First-principles data

Compound  Space group  Theory  Result
InGa3AsSb3  R3m  PET-OMAD-S (machine-learned potential)  unit-cell volume (hexagonal axes, 24 atoms) 682.5 Å³
PdPt  #227  EAM (force field)  unit-cell volume 471.2 Å³; number of atoms in the cell 32
MoAl5  P6322  EAM (force field)  unit-cell volume (Z = 2) 204.5 Å³
LiPbSi  #194  MACE-MPA-0 (machine-learned potential)  unit-cell volume (Z = 2) 130.2 Å³; volume per atom 21.71 Å³
Ba2CuSb2  #12  r2SCAN+rVV10  unit-cell volume (20 atoms) 657.0 Å³
RbAuO2  #63  r2SCAN+D3(BJ)-ATM  unit-cell volume 335.7 Å³; number of formula units Z 4
ZrRuO4  P-1  DFT (r2SCAN)  unit-cell volume 793.4 Å³; number of atoms in the cell 72
Na2Ni3Mn2Sn2O10  #2  DFT (r2SCAN)  unit-cell volume (19 atoms) 210.3 Å³
Ba2Sr6PdAu  Fm-3m  DFT (r2SCAN)  unit-cell volume 1911 Å³; number of formula units Z 4
Sc4PdNi2Cu  R-3m  PET-OMAD-S (machine-learned potential)  unit-cell volume (hexagonal axes) 386.6 Å³; number of atoms in the cell 24
TiRuW2N4  #25  DFT (r2SCAN)  unit-cell volume (8 atoms) 82.65 Å³
K2Te  #129  DFT (r2SCAN)  unit-cell volume (6 atoms) 251.7 Å³
Ag4Al3GaSe8  P1  PET-OMAD-S (machine-learned potential)  unit-cell volume 386.7 Å³; number of atoms in the cell 16
trirutile Cr2TeO6  -  DFT (r2SCAN)  unit-cell volume 187.2 Å³; number of atoms in the cell 18
Hf2Pb  Cmcm  DFT-PBEsol  unit-cell volume 261.6 Å³; number of formula units Z 4
Ca6Ir6Al2Ga  #71  PET-OMat-S (machine-learned potential)  unit-cell volume 624.0 Å³; number of formula units Z 2
CrS2  P-3m1  rVV10  unit-cell volume 53.07 Å³; number of atoms in the cell 3; volume per atom 17.69 Å³
Na2Mn3F12  #35  r2SCAN+U  unit-cell volume 442.7 Å³; number of atoms in the cell 34
Rb2ZrAs2  P-3m1  r2SCAN+rVV10  unit-cell volume (Z = 1) 178.9 Å³
GaAlN2  I-42d  DFT (LDA)  unit-cell volume 174.0 Å³; number of formula units Z 4; volume per atom 10.88 Å³
CaC2As2  #160  DFT (r2SCAN)  unit-cell volume (hexagonal axes) 864.5 Å³; number of formula units Z 9
Mg3Pd4Zn2  #164  PET-MAD-S 1.6 (machine-learned potential)  unit-cell volume 137.2 Å³; number of atoms in the cell 9
InAl2NP2  #119  PET-OMAD-S (machine-learned potential)  unit-cell volume (12 atoms) 212.7 Å³; volume per atom 17.73 Å³
MgCuAl  #63  PET-OMAD-S (machine-learned potential)  unit-cell volume 193.6 Å³; number of formula units Z 4